compound & symmetry & theory & remark & result \\
\hline
tetragonal GaRh$_{3}$Ca$_{2}$Si$_{4}$ & P-4m2 & r²SCAN & - & average volume of calcium atoms by Bader partitioning 12.8 Å3; average volume of rhodium atoms by Bader partitioning 22.0 Å3; average volume of gallium atoms by Bader partitioning 15.6 Å3; average volume of silicon atoms by Bader partitioning 15.5 Å3 \\
cubic DyLiRb$_{2}$Br$_{6}$ & Fm-3m & r2SCAN+rVV10 & - & E(VB) − E(VB−1) 0.00 eV \\
monoclinic Au$_{2}$AgCsSe$_{2}$ & C2/m & r2SCAN+rVV10 & - & effective mass of electrons along the crystallographic b axis 0.28 m0; electron m* at 15° relative to the a–b plane normal 0.39 m0; effective electron mass at 15° to the a direction 0.70 m0 \\
orthorhombic Ni$_{3}$CoYb$_{2}$Si$_{4}$ & C222 & HSE06 & doubtful: it includes the strain energy of another functional's geometry & ΔH$_{f}$ -0.62 eV/atom \\
orthorhombic V$_{3}$WO$_{8}$ & Immm & r²SCAN & - & cell volume per atom 10.4 A^3/atom \\
cubic PtPdSc$_{2}$ & Fm-3m & r²SCAN & - & electronic density of states at the Fermi level N(E$_{F}$) 0.56 per eV per atom \\
InAl2P2Sb & I-4m2 & PET-OMat-S (machine-learned potential) & - & cell volume per atom 25.6 A^3/atom \\
trigonal ordered Hf$_{0.5}$Ti$_{1.5}$CSb & P3m1 & r²SCAN & - & DOS at the Fermi level (SOC included) 0.63 per eV per atom \\